First-principles data

r2SCAN+rVV10 run on C10H18AuClCuN4O4 (C2221) finished: DOS effective mass md* of the conduction band = 21 m_0, electron effective density of states (Nc) at room temperature = 2.4e+21 per cm³, energy difference from the first conduction band to the next with the same spin = 1.60 eV, density-of-states mass md* for holes = 21 m_0, valence band effective density of states Nv at room temperature = 2.4e+21 per cm³, energy separation to the next valence band of the same spin = 0.41 eV
r2SCAN+rVV10 run on C11H6ClO3P (P-1) finished: DOS effective mass md* of the conduction band = 8.8 m_0, electron effective density of states (Nc) at room temperature = 6.5e+20 per cm³, ΔE to next CB = 0.01 eV, hole effective mass = 11 m_0, density-of-states mass md* for holes = 9.3 m_0, valence band effective density of states Nv at room temperature = 7.1e+20 per cm³
DFT-r2SCAN run on Zn3NF3 (Pm-3m) finished: DOS effective mass md* of the conduction band = 0.29 m_0, electron effective density of states (Nc) at room temperature = 3.9e+18 per cm³, ΔE to next CB = 2.55 eV, hole effective mass = 0.82 m_0, density-of-states mass md* for holes = 1.8 m_0, valence band effective density of states Nv at room temperature = 5.8e+19 per cm³
r2SCAN+rVV10 run on CsK2IrO2 (Pnnm) finished: DOS effective mass md* of the conduction band = 18 m_0, electron effective density of states (Nc) at room temperature = 1.9e+21 per cm³, energy difference from the first conduction band to the next with the same spin = 0.00 eV, hole effective mass = 43 m_0, density-of-states mass md* for holes = 25 m_0, valence band effective density of states Nv at room temperature = 3.2e+21 per cm³
DFT-r2SCAN run on MgCuH3 (Ama2) finished: DOS effective mass md* of the conduction band = 1.0 m_0, electron effective density of states (Nc) at room temperature = 2.5e+19 per cm³, ΔE to next CB = 0.85 eV, hole effective mass = 0.86 m_0, density-of-states mass md* for holes = 0.91 m_0, valence band effective density of states Nv at room temperature = 2.2e+19 per cm³
DFT-r2SCAN run on BaAg2F4 (I4_1/a) finished: DOS effective mass md* of the conduction band = 0.70 m_0, electron effective density of states (Nc) at room temperature = 1.5e+19 per cm³, ΔE to next CB = 2.55 eV, hole effective mass = 9.6 m_0, density-of-states mass md* for holes = 13 m_0, valence band effective density of states Nv at room temperature = 1.2e+21 per cm³
DFT-r2SCAN run on BiHgOS (C2) finished: DOS effective mass md* of the conduction band = 0.99 m_0, electron effective density of states (Nc) at room temperature = 2.5e+19 per cm³, ΔE to next CB = 0.37 eV, hole effective mass = 1.6 m_0, density-of-states mass md* for holes = 6.7 m_0, valence band effective density of states Nv at room temperature = 4.4e+20 per cm³
DFT-r2SCAN run on Na3BiO4 (P2/c) finished: DOS effective mass md* of the conduction band = 0.42 m_0, electron effective density of states (Nc) at room temperature = 6.9e+18 per cm³, ΔE to next CB = 1.66 eV, hole effective mass = 5.5 m_0, density-of-states mass md* for holes = 9.7 m_0, valence band effective density of states Nv at room temperature = 7.6e+20 per cm³